Computed values

DFT-r2SCAN gives Y₂Ga₂Al (P4/mbm, #127) an energy above hull (E_hull) of 2 meV atom⁻¹, an atomisation energy per atom of 4.21 eV/atom, an electronic DOS g(E_F) of 0.54 per eV per atom, a Sommerfeld parameter γ from the bare DOS at E_F of 6.35 mJ/(mol K²) and a theoretical density of 5.26 g cm⁻³. Measurements on LaC2 (I4/mmm) find a density of 5.29 g/cm³ (tetragonal, 298 K). DFT-r2SCAN gives CaC2-type lanthanum dicarbide (LaC2) an energy above hull (E_hull) of 0.0 meV atom⁻¹, an atomisation energy per atom of 6.71 eV/atom, an electronic DOS g(E_F) of 0.33 per eV per atom, a Sommerfeld parameter γ from the bare DOS at E_F of 2.34 mJ/(mol K²) and a theoretical density of 5.26 g cm⁻³. DFT-r2SCAN gives Nb₂Co₄P₃ (P6̄2m, #189) an energy above hull (E_hull) of 4 meV atom⁻¹, an atomisation energy per atom of 5.40 eV/atom, an electronic DOS g(E_F) of 0.34 per eV per atom, a Sommerfeld parameter γ from the bare DOS at E_F of 7.20 mJ/(mol K²) and a theoretical density of 7.87 g cm⁻³. DFT-r2SCAN gives Sr₃In₃Sn₂ (Cmcm, #63) an energy above hull (E_hull) of 84 meV atom⁻¹, an atomisation energy per atom of 2.97 eV/atom, an electronic DOS g(E_F) of 0.50 per eV per atom, a Sommerfeld parameter γ from the bare DOS at E_F of 9.44 mJ/(mol K²), a theoretical density of 5.55 g cm⁻³ and a heat of formation with spin-orbit effects included of -0.589 eV/atom. DFT-r2SCAN gives Cr₂NiRh (Pmmn, #59) an energy above hull (E_hull) of 16 meV atom⁻¹, an atomisation energy per atom of 4.33 eV/atom, an electronic DOS g(E_F) of 0.83 per eV per atom, a Sommerfeld parameter γ from the bare DOS at E_F of 7.80 mJ/(mol K²) and a theoretical density of 8.71 g cm⁻³. r2SCAN+rVV10 gives HgIn₄Te₃ (P2/c, #13) an energy above hull (E_hull) of 42 meV atom⁻¹, an atomisation energy per atom of 2.65 eV/atom, an electronic DOS g(E_F) of 0.31 per eV per atom, a Sommerfeld parameter γ from the bare DOS at E_F of 5.76 mJ/(mol K²), a theoretical density of 7.40 g cm⁻³ and a heat of formation with spin-orbit effects included of -0.296 eV/atom. DFT-r2SCAN predicts that Mg₇Pd₂Ag (P3m1, #156) has an energy above hull (E_hull) of 98 meV atom⁻¹, an atomisation energy per atom of 2.58 eV/atom, an electronic DOS g(E_F) of 0.37 per eV per atom, a Sommerfeld parameter γ from the bare DOS at E_F of 8.8 mJ/(mol K²) and a theoretical density of 4.03 g cm⁻³. r2SCAN+rVV10 predicts that Ba₂AgTe (Cmcm, #63) has an energy above hull (E_hull) of 66 meV atom⁻¹, an atomisation energy per atom of 3.64 eV/atom, an electronic DOS g(E_F) of 0.72 per eV per atom, a Sommerfeld parameter γ from the bare DOS at E_F of 6.76 mJ/(mol K²), a theoretical density of 5.27 g cm⁻³ and a heat of formation with spin-orbit effects included of -1.109 eV/atom. DFT-r2SCAN gives DyRu2SiC (Cmcm) an energy above hull (E_hull) of 0.0 meV atom⁻¹, an electronic DOS g(E_F) of 0.45 per eV per atom, a Sommerfeld parameter γ from the bare DOS at E_F of 5.25 mJ/(mol K²) and a theoretical density of 9.03 g cm⁻³. DFT-r2SCAN predicts that NpRh₃H (Pm3̄m, #221) has an energy above hull (E_hull) of 0.0 meV atom⁻¹, an atomisation energy per atom of 5.11 eV/atom, an electronic DOS g(E_F) of 0.82 per eV per atom, a Sommerfeld parameter γ from the bare DOS at E_F of 9.70 mJ/(mol K²), a theoretical density of 13.47 g cm⁻³ and a heat of formation with spin-orbit effects included of -0.516 eV/atom. DFT-r2SCAN predicts that NbFe₂Ni₉ (P4/mmm, #123) has an energy above hull (E_hull) of 29 meV atom⁻¹, an atomisation energy per atom of 4.95 eV/atom, an electronic DOS g(E_F) of 0.48 per eV per atom, a Sommerfeld parameter γ from the bare DOS at E_F of 13.6 mJ/(mol K²) and a theoretical density of 9.00 g cm⁻³. DFT-r2SCAN predicts that BaAg₂Al₃ (C2/m, #12) has an energy above hull (E_hull) of 102 meV atom⁻¹, an atomisation energy per atom of 3.28 eV/atom, an electronic DOS g(E_F) of 0.34 per eV per atom, a Sommerfeld parameter γ from the bare DOS at E_F of 4.86 mJ/(mol K²) and a theoretical density of 5.26 g cm⁻³. DFT-r2SCAN predicts that Zr₆PdTe₂ (P6̄2m, #189) has an energy above hull (E_hull) of 0.0 meV atom⁻¹, an atomisation energy per atom of 5.43 eV/atom, an electronic DOS g(E_F) of 0.50 per eV per atom, a Sommerfeld parameter γ from the bare DOS at E_F of 10.53 mJ/(mol K²), a theoretical density of 7.66 g cm⁻³ and a heat of formation with spin-orbit effects included of -0.673 eV/atom. DFT-r2SCAN gives SrCoZnGa₂ (P4/mmm, #123) an energy above hull (E_hull) of 106 meV atom⁻¹, an atomisation energy per atom of 3.02 eV/atom, an electronic DOS g(E_F) of 0.25 per eV per atom, a Sommerfeld parameter γ from the bare DOS at E_F of 2.90 mJ/(mol K²) and a theoretical density of 5.92 g cm⁻³. DFT-r2SCAN gives Mg14ZnSb (Amm2) an energy above hull (E_hull) of 75 meV atom⁻¹, an atomisation energy per atom of 1.77 eV/atom, an electronic DOS g(E_F) of 0.36 per eV per atom, a Sommerfeld parameter γ from the bare DOS at E_F of 13.4 mJ/(mol K²), a theoretical density of 2.48 g cm⁻³ and a heat of formation with spin-orbit effects included of -0.021 eV/atom. DFT-r2SCAN predicts that Ni₂Rh₉Cu (P4/mmm, #123) has an energy above hull (E_hull) of 43 meV atom⁻¹, an atomisation energy per atom of 5.14 eV/atom, an electronic DOS g(E_F) of 0.95 per eV per atom, a Sommerfeld parameter γ from the bare DOS at E_F of 26.8 mJ/(mol K²) and a theoretical density of 11.59 g cm⁻³.